{"compound": "β-Si3N4", "space_group": "P6_3/m, no. 176", "system": "silicon-site boron next to silicon-site carbon", "method": "HSE06", "Eb for EF at the VBM (positive if bound) [eV]": 0.70, "Eb for EF at midgap (positive if bound) [eV]": -0.06, "Eb for neutral pair from neutral constituents (positive if bound) [eV]": 0.55}
{"compound": "Ba2SrTaO6", "space_group": "C2/m", "method": "r2SCAN", "intraband plasma frequency [eV]": 0.92, "rms Fermi velocity ⟨v_F²⟩^(1/2) [×10⁵ m/s]": 0.90, "ρλ [×10⁻¹⁶ Ω m²]": 57.9, "smallest intraband plasma frequency [eV]": 0.85, "Drude plasma energy (maximum over directions) [eV]": 1.00, "resistivity–mean free path product along the best axis [×10⁻¹⁶ Ω m²]": 50.9}
{"compound": "ordered Cd0.5Hg0.5Se", "space_group": "Imma, no. 74", "method": "vdW-DF-C09", "DOS near EF (about ±0.4 eV) [states/eV per atom]": 0.229}
{"compound": "P6_3/mmc C (0001)/F-43m CdS (111)A interface, lattice match 2", "method": "r2SCAN+rVV10 with HSE06 band edges", "remark": "this method failed a lab check: a barrier's change between two metals on one substrate", "electron barrier height [eV]": 0.696, "hole barrier height [eV]": 1.41}
{"compound": "Ta3Nb4Rh6", "space_group": "R-3m, no. 166", "method": "r2SCAN", "V/N [Å³ per atom]": 16.1}
{"compound": "Ta2NbIn", "space_group": "P4/mmm, no. 123", "method": "r2SCAN", "modulus of the niobium nuclear quadrupole coupling e²Qq/h [MHz]": 78.0, "highest nuclear quadrupole resonance frequency of niobium [MHz]": 13.0, "electric field gradient Vzz at In [×10²¹ V/m²]": -5.46, "asymmetry parameter η of the In EFG tensor": 0.00, "modulus of the indium nuclear quadrupole coupling e²Qq/h [MHz]": 102, "highest nuclear quadrupole resonance frequency of indium [MHz]": 17.0}
{"compound": "rutile TiO2", "system": "oxygen-site silicon", "method": "DD-RSH-CAM", "zero-phonon line for hole capture in charge state +3 [eV]": 3.28, "relaxation energy for hole capture in charge state +3 [eV]": 1.02, "average phonon energy for hole capture in charge state +3 [meV]": 86, "lower limit of the Huang-Rhys parameter for hole capture at q = +3": 11.9, "emission peak energy for radiative hole capture in charge state +3 [eV]": 2.26}
{"compound": "Li6Sn2SiF18", "space_group": "P3, no. 143", "method": "HSE06", "remark": "doubtful", "orientationally averaged effective hole mass (harmonic average) [m_0]": 6.352}
{"compound": "Fd-3m ZnAl2S4 (110)/Cmc2_1 HfGeTe4 (010)", "method": "r2SCAN+rVV10", "interface separation energy [J/m^2]": 0.16, "minimum interfacial distance [angstrom]": 3.36, "interfacial dipole shift [eV]": -0.05}
{"compound": "ordered In0.5Al0.5S", "space_group": "I2_12_12_1, no. 24", "method": "HSE06", "remark": "doubtful: it includes the strain energy of another functional's geometry", "heat of formation [eV per atom]": -0.75}
{"compound": "YScIrZn", "space_group": "F-43m, no. 216", "method": "r2SCAN", "density of states at the Fermi level with spin-orbit coupling [per eV per atom]": 0.54, "cohesion energy calculated with SO coupling [eV per atom]": 4.66}
{"compound": "Ba2SnSe3F2", "space_group": "Pnma, no. 62", "system": "T = 300 K", "method": "r2SCAN+rVV10", "lattice thermal conductivity κL in the a direction [W/m·K]": 2.4, "κph ∥ b [W/m·K]": 1.9, "c-axis lattice thermal conductivity [W/m·K]": 1.7}
{"compound": "SrCa2S3", "space_group": "P-3m1", "method": "HSE06", "computed band gap Eg [eV]": 3.39}
{"compound": "TmCoSi2", "space_group": "Cmcm, no. 63", "method": "r2SCAN", "λe-ph": 0.46, "Σλ_ν/λ for the three lowest phonon branches (ν = 1–3) [%]": 20, "critical temperature for superconductivity with the 4f electrons treated as nonmagnetic [K]": 0.83, "SC transition temperature including gap anisotropy in the absence of 4f moments [K]": 0.94, "critical temperature Tc from McMillan's formula with 4f magnetism ignored [K]": 0.99, "Allen–Dynes Tc neglecting 4f magnetic moments [K]": 1.0}
{"compound": "CsCrMoF6", "space_group": "C2/c, no. 15", "method": "r2SCAN+U", "electric field gradient Vzz at Cs [×10²¹ V/m²]": -11.1, "asymmetry parameter η of the Cs EFG tensor": 0.08, "modulus of the cesium nuclear quadrupole coupling e²Qq/h [MHz]": 0.922, "highest nuclear quadrupole resonance frequency of cesium [MHz]": 0.197, "electric field gradient Vzz at Cr [×10²¹ V/m²]": -7.12, "asymmetry parameter η of the Cr EFG tensor": 0.25}
{"compound": "ZnIr2S4", "space_group": "Pnma", "method": "r2SCAN", "heat of formation [eV per atom]": -0.53}
{"compound": "SnGeS2", "space_group": "Pmn21", "method": "r2SCAN+rVV10", "remark": "without LO-TO splitting", "highest phonon wavenumber at q = 0 (without LO–TO splitting) [cm-1]": 319}
{"compound": "BaCaBe2(BO3)2F2", "space_group": "P-3c1, no. 165", "method": "r2SCAN", "energy separation between the two highest valence bands [eV]": 0.00}
{"compound": "a-Al25Hf12.5O62.5 (at.%)", "system": "oxygen-site carbon, avg. over sites", "method": "HSE06", "remark": "this method missed its lab check; a learned potential made the glass", "Et − EV, vertical transition -2 → -1 [eV]": 2.47, "vertical transition level (-2 → -1), depth below the conduction band minimum [eV]": 3.26}
{"compound": "Y2MgCu2", "space_group": "Immm, no. 71", "method": "r2SCAN", "ρλ figure of merit along the worst transport axis [×10⁻¹⁶ Ω m²]": 24.5}
{"compound": "In0.125Ga0.875As0.0625Sb0.9375/In0.4375Al0.5625As0.25Sb0.75 on InAs0.625Sb0.375(001)", "method": "HSE06 + spin-orbit coupling", "conduction band lineup (In0.4375Al0.5625As0.25Sb0.75 measured from In0.125Ga0.875As0.0625Sb0.9375) [eV]": 0.428, "valence band lineup (In0.125Ga0.875As0.0625Sb0.9375 measured from In0.4375Al0.5625As0.25Sb0.75) [eV]": 0.374, "computed bandgap of In0.125Ga0.875As0.0625Sb0.9375 [eV]": 0.159, "computed bandgap of In0.4375Al0.5625As0.25Sb0.75 [eV]": 0.961}
{"compound": "Y4MnN5", "space_group": "P4/nmm, no. 129", "method": "r2SCAN", "ρ_calc [g/cm³]": 5.55, "atomization energy per atom [eV per atom]": 5.95}
{"compound": "CaPt8P2", "space_group": "C2/m, no. 12", "method": "r2SCAN", "perceptual lightness L*": 79, "CIELAB a*": 1, "yellowness (b*)": 3, "colour coordinate C* (CIELAB)": 3}
{"compound": "Sc3Se", "space_group": "Cmcm, no. 63", "system": "(010) face", "method": "r2SCAN", "γ_surf [J/m^2]": 0.92}
{"compound": "Fm-3m CaSe(100) on P4/nmm BaHfN2(001)", "method": "r2SCAN+rVV10", "interface separation energy [J/m^2]": 0.982, "minimum interfacial distance [angstrom]": 2.85, "interfacial dipole shift [eV]": 2.52}
{"compound": "CaCu8As4", "space_group": "I4/m, no. 87", "system": "(101) face, 3.6 Å thick", "method": "r2SCAN+rVV10", "remark": "doubtful: it includes the strain energy of another functional's geometry", "γ_surf [J/m^2]": 1.11}
{"compound": "Mg2BiN", "space_group": "R-3m, no. 166", "method": "HSE06", "remark": "without LO-TO splitting", "highest phonon wavenumber at q = 0 (without LO–TO splitting) [cm-1]": 464}
{"compound": "Sr2HfVO6", "space_group": "C2/m, no. 12", "method": "r2SCAN+U and HSE06", "vibrational frequency with the highest IR intensity [cm-1]": 161, "absolute infrared intensity of the most intense band [km/mol]": 2257, "total infrared intensity [km/mol]": 14968, "highest polar longitudinal optical phonon frequency [cm-1]": 801}
{"compound": "Fd-3m MgAl2O4 (100)/Amm2 BaTiO3 (100)", "method": "r2SCAN+rVV10", "minimum interfacial distance [angstrom]": 1.77}
{"compound": "SrLaAgTe2S", "space_group": "Cmcm, no. 63", "method": "r2SCAN+rVV10", "m*h,a [m_0]": 0.62, "hole effective mass along the c axis [m_0]": 0.86, "hole effective mass along the b axis [m_0]": 0.91}
{"compound": "FrAgF5", "space_group": "Immm, no. 71", "method": "HSE06", "computed band gap Eg [eV]": 1.36}
{"compound": "Na4BaPd3F12", "space_group": "Im-3, no. 204", "method": "r2SCAN", "number of 5p electrons per barium atom in filled states": 5.9, "occupied Ba 5p band center relative to the valence band maximum [eV]": -11.49, "number of 4d electrons per palladium atom in filled states": 8.4, "occupied Pd 4d band center relative to the valence band maximum [eV]": -1.22, "number of 2p electrons per fluorine atom in filled states": 5.7, "occupied F 2p band center relative to the valence band maximum [eV]": -4.11}